Within HSE06, the (C_O–C_O) defect complex in bixbyite In2O3 (space group Ia-3) (remark: a level of C_O–C_O may be missing) is found to have a total spin moment for q = +4 of 0 μ_B and a total spin moment for q = +2 of 0 μ_B.
Within r2SCAN, CoSi2/Si(111), with C segregation is found to have a specific interfacial energy of 1.15 J/m2.